Formula; Symmetry; Case; Method; Result
ScRu2Bi; Fm-3m; -; DFT-r2SCAN; "CIELAB lightness L* 78; color coordinate a* 5; color parameter b* 1; CIELAB chroma C* 5"
Cd2PbK2Te4; C2/m, no. 12; -; DFT-HSE06; computed smallest valence-to-conduction band gap at the same k-point 2.042 eV
TiMgTlBr6; Cc, no. 9; -; r2SCAN+U+rVV10; "energy above the convex hull 35 meV per atom; density ρ 4.42 g/cc; formation energy with SOC -1.370 eV/atom"
As2SeS2; P2_1/c, no. 14; (110) surface plane; r2SCAN+rVV10; specific surface energy 0.26 J m⁻²
rhombohedral Al2O3(0001) deposited on InSe(0001) [P6_3/mmc]; -; -; r2SCAN+rVV10; "work per unit area to separate the interface into two free surfaces 0.386 J m⁻²; shortest interatomic distance across the interface 2.83 Å; interface dipole 0.356 eV"
Zn9Fe4Zr11; Cmmm, no. 65; -; DFT-r2SCAN; "ρλ along the worst axis 70.3 ×10⁻¹⁶ Ω m²; spin polarisation of the current 4 %"
C7H5BrO2; P2_1, no. 4; -; rVV10; volume per atom 10.8 Å^3/atom
ordered Rb1.5Na0.5PuSe3; C2/m, no. 12; -; r2SCAN+rVV10; "Rb 4p electron count per atom (filled states) 6.0; rubidium 4p band centre (filled states only, valence band top at zero) -10.50 eV; Pu 6d electron count per atom (filled states) 2.4; Pu 5f electron count per atom (filled states) 5.1; plutonium 5f band centre (filled states only, valence band top at zero) -1.21 eV; Se 4p electron count per atom (filled states) 4.7"
MnCr2Ti3(PO4)6; P1; -; r2SCAN+U; computed direct band gap 0.65 eV
AlNiNa2F7 weberite; -; -; r2SCAN+U; "Vzz(Ni) -1.81 ×10²¹ V/m²; EFG asymmetry parameter η at the Ni site 0.05; absolute value of the nuclear quadrupole coupling constant of nickel 7.07 MHz; highest NQR transition frequency for Ni 3.54 MHz; Vzz(Al) 0.51 ×10²¹ V/m²; EFG asymmetry parameter η at the Al site 0.13"
GaInCuPSe2; Imm2, no. 44; -; DD-r2SCANH with spin-orbit coupling; computed band-gap energy 0.80 eV
In3SeBr7; P3m1, no. 156; -; r2SCAN+rVV10; E_form -0.95 eV/atom